Simulation summary

Task: estimate the r2SCAN result for Ca$_{10}$O$_{24}$P$_6$Te (P$\bar{3}$).
Answer: density of states effective mass for electrons 1.1 m_0, effective density of states for electrons at T = 300 K 2.7e+19 per cm³, energy difference between the first and second conduction bands 1.06 eV, hole effective mass m$_p$* 13 m_0, valence band DOS mass 15 m_0 and valence-band effective DOS at 300 K 1.5e+21 per cm³